Computed values

At the r²SCAN level, TiNi₉As₂ (space group #123) shows a mean Bader effective charge QB of Ti of 1.46 e, a mean Bader effective charge QB of Ni of -0.12 e and a mean Bader effective charge QB of As of -0.20 e.

According to r²SCAN, KMgPO₄ (space group #14) has a mean Bader effective charge QB of K of 0.88 e, a mean Bader effective charge QB of Mg of 1.77 e, a mean Bader effective charge QB of P of 3.88 e and a mean Bader effective charge QB of O of -1.63 e.

At the r²SCAN level, BaCrPdAs2 (space group I-4m2) shows a mean Bader effective charge QB of Ba of 1.35 e, a mean Bader effective charge QB of Cr of 0.90 e, a mean Bader effective charge QB of Pd of -0.40 e and a mean Bader effective charge QB of As of -0.93 e.

At the r²SCAN level, Sc₅In (space group #65) shows a mean Bader effective charge QB of In of -2.38 e.